Simulation summary

r2SCAN meta-GGA gives IrRhO3 (P21/c) a unit cell volume (20 atoms) of 207.0 Å³ and a volume per atom of 10.35 Å³. DFT (PBEsol) gives kesterite-type SnZnCu2S4 a unit cell volume of 310.5 Å³ and a number of atoms in the cell of 16.